Formula & Space group & Method & Result \\
\hline
HfZnF$_{6}$ & P-31c & OFR2 & volume of the unit cell 212.2 Å³; number of atoms in the cell 16; volume per atom 13.26 Å³ \\
Sc2Ga2InN5 & Immm & HSE06 hybrid DFT & volume of the conventional unit cell 217.0 Å³; number of formula units Z 2 \\
Fe$_{3}$Ge & Fm-3m & r2SCAN meta-GGA & cell volume V 190.4 Å³; number of formula units Z 4; volume per atom 11.90 Å³ \\
InSbS3 & Pnma & HSE06+D3 & cell volume V 449.8 Å³; number of formula units Z 4 \\
CuUBa$_{2}$O$_{6}$ & I4/mmm & r2SCAN meta-GGA & conventional cell volume (20 atoms) 297.1 Å³ \\
HgTe$_{2}$O$_{5}$ & P2$_{1}$ & r2SCAN meta-GGA & unit-cell volume (Z = 2) 263.4 Å³ \\
ZnHg$_{2}$Cd$_{2}$Se$_{5}$ & R3m & BEEF-vdW & unit-cell volume (hexagonal axes) 892.8 Å³; number of atoms in the cell 30 \\
Fe3Al & Fm-3m & DFT (PBEsol) & conventional cell volume (16 atoms) 181.5 Å³; volume per atom 11.34 Å³ \\
Al$_{2}$YScO$_{6}$ & P-3m1 & DFT (PBE) & unit cell volume 113.0 Å³; number of formula units Z 1; volume per atom 11.30 Å³ \\
CdHgTeSe & P4/mmm & DFT (PBEsol) & unit-cell volume 99.40 Å³; number of formula units Z 1; volume per atom 24.85 Å³ \\
AlTiTaO6 & P42nm & r²SCAN+U & volume of the conventional unit cell 185.9 Å³; number of atoms in the cell 18 \\
TaLaN$_{2}$O & P2$_{1}$/m & r²SCAN+D3(BJ)-ATM & unit cell volume 173.5 Å³; number of formula units Z 2 \\
C$_{10}$H$_{11}$NO$_{2}$S & P-1 & r²SCAN+rVV10 & unit cell volume 476.5 Å³; number of atoms in the cell 50; volume per atom 9.530 Å³ \\
Ni$_{5}$CoS$_{8}$ & F-43m & r2SCAN meta-GGA & unit cell volume 818.7 Å³; number of formula units Z 4 \\
Mg$_{3}$SeBr$_{4}$ & I2$_{1}$2$_{1}$2$_{1}$ & DFT (PBE) & volume of the unit cell 1273 Å³; number of atoms in the cell 32 \\
RhCoAl2 & P4/mmm & PET-OMat-S (machine-learned potential) & cell volume V (Z = 1) 50.35 Å³ \\
CaSr$_{3}$Si$_{8}$ & R32 & SevenNet-0 (machine-learned potential) & unit cell volume (hexagonal axes) 829.1 Å³; number of formula units Z 3 \\
Mn$_{5}$PbCl$_{12}$ & C2/m & r²SCAN+U+rVV10 & unit cell volume (Z = 2) 865.8 Å³ \\
V$_{2}$NSb & P6$_{3}$/mmc & PET-OMAD-S (machine-learned potential) & conventional cell volume 104.2 Å³; number of formula units Z 2 \\
TlMn$_{2}$AgTe$_{4}$ & I-42m & HISS & volume of the unit cell (Z = 2) 537.2 Å³ \\
Rb2AgTlI4 & P2/m & HSE06 hybrid DFT & conventional cell volume (Z = 1) 361.3 Å³ \\
EuLi$_{2}$GeS$_{4}$ & I-42m & revPBE & unit cell volume (Z = 2) 345.6 Å³; volume per atom 21.60 Å³ \\
In & I4/mmm & WC & cell volume 52.47 Å³; number of atoms in the cell 2 \\
Nb$_{24}$TiLa$_{7}$O$_{72}$ & P1 & r2SCAN meta-GGA & volume of the conventional unit cell 1457 Å³; number of formula units Z 1; volume per atom 14.01 Å³ \\